Simulation summary

## Cu3SbS4 [No. 215], As-on-S substitution (As(S)), doped with 6.25% arsenic
OFR2 results
electronic DOS in a window of about ±0.4 eV centered on the Fermi energy: 0.400 states/eV per atom